Formula  Symmetry  Case  Functional  Result
Ba3Hf2O7  I4/mmm  -  a photodiode's simulation (drift-diffusion, with HSE06's gap and AMSET on r2SCAN's bands)  photodiode 3 dB bandwidth 2.28 GHz; η × f_3dB 2.28 GHz; photodiode saturation current density 505.9 A/cm²; photodiode quantum efficiency (QE) at 193 nm 100 %
Ba4P6N12S  I-43m  wavelength: 248, thickness: 2000, diameter: 50, bias: 3, gap: HSE06, bands: semilocal  a photodiode's simulation (drift-diffusion, with HSE06's gap and AMSET on r2SCAN's bands)  photodiode 3 dB bandwidth 0.82 GHz; photodiode quantum efficiency (QE) at 248 nm 3 %; η × f_3dB 0.03 GHz; photodiode saturation current density 149.3 A/cm²
Zn4Ga5Al3O16  R-3m  wavelength: 213, thickness: 1000, diameter: 30, bias: 2, gap: HSE06, bands: semilocal  a photodiode's simulation (drift-diffusion, with HSE06's gap and AMSET on r2SCAN's bands)  photodiode 3 dB bandwidth 30.56 GHz; photodiode quantum efficiency (QE) at 213 nm 100 %; η × f_3dB 30.56 GHz; photodiode saturation current density 4452.5 A/cm²